DFT results

- C10H18O4 (space group P-1, triclinic): r2SCAN+rVV10 conventional cell volume (32 atoms) 257.6 Å³, volume per atom 8.050 Å³
- almandine (Al2Fe3O12Si3): MS2 volume of the conventional unit cell 1525 Å³, number of atoms in the cell 160
- YNiAuZn (space group R3m): SevenNet-l3i5 (machine-learned potential) volume of the unit cell (hexagonal axes, 12 atoms) 223.5 Å³
- PdPtSi (space group P3m1, trigonal): MACE-MPA-0 (machine-learned potential) unit cell volume 92.47 Å³, number of formula units Z 2
- 1T-CNb2S2 (space group P-3m1, trigonal): BEEF-vdW unit cell volume 84.66 Å³, number of formula units Z 1
- MnNiO8Sb2 (space group Cmmm, orthorhombic): DFT (r2SCAN) volume of the unit cell 255.7 Å³, number of atoms in the cell 24, volume per atom 10.65 Å³
- Hf2IN3Zn (space group P4/mmm, tetragonal): DFT (r2SCAN) unit cell volume 105.0 Å³, number of atoms in the cell 7
- Pt2S3Te (space group P-1, triclinic): r2SCAN+D3(BJ) cell volume V 249.1 Å³, number of formula units Z 2
- LaNb3O6 (space group P63/mcm): DFT (r2SCAN) volume of the conventional unit cell 272.8 Å³, number of formula units Z 2
- Cl3RbV (space group P6_3/mmc, hexagonal): MACE-MPA-0 (machine-learned potential) unit cell volume 266.6 Å³, number of formula units Z 2, volume per atom 26.66 Å³
- Mn3Ni (space group P6_3/mmc, hexagonal): DFT (r2SCAN) cell volume V (Z = 2) 82.71 Å³
- NpNTe (space group P4/nmm): r2SCAN+rVV10 unit cell volume (Z = 2) 117.2 Å³, volume per atom 19.54 Å³
- CuGe12Sb3Si16 (space group P1, triclinic): DFT (r2SCAN) cell volume 709.1 Å³, number of atoms in the cell 32
- SnPTe3 (space group P21/m): rev-vdW-DF2 cell volume (Z = 2) 299.9 Å³
- NdO3V (space group P-1, triclinic): r2SCAN+U volume of the conventional unit cell 238.0 Å³, number of atoms in the cell 20
- Y5BiTe5 (space group C2/m): r2SCAN+rVV10 cell volume 696.1 Å³, number of atoms in the cell 22
- CH3BO2N2 (space group P2_1, monoclinic): HSE06+D3 unit cell volume 148.5 Å³, number of atoms in the cell 18
- AgCeGe (space group P6_3mc, hexagonal): DFT (PBEsol) volume of the unit cell 129.4 Å³, number of formula units Z 2
- Ge4Ni (space group R-3m, rhombohedral): DFT (r2SCAN) unit-cell volume (hexagonal axes, Z = 6) 571.5 Å³
- F3KLi2 (space group Immm, orthorhombic): DFT (PBEsol) unit cell volume 137.5 Å³, number of atoms in the cell 12, volume per atom 11.46 Å³
- CoIMgP (space group Pmm2, orthorhombic): DFT (PBEsol) (remark: doubtful: it relaxed to a cell whose proportions differ from the given one's by over 8%) cell volume 94.61 Å³, number of atoms in the cell 4
- MgCdZn3Se5 (space group Imm2): DFT (PBEsol) unit cell volume 483.4 Å³, number of atoms in the cell 20, volume per atom 24.17 Å³
- Rb2C6H (space group R-3m, rhombohedral): DFT (PBE) volume of the conventional unit cell (hexagonal axes, 27 atoms) 444.4 Å³
- C9H11MnN9O2 (space group C2/c, monoclinic): r2SCAN+rVV10 unit cell volume (128 atoms) 1225 Å³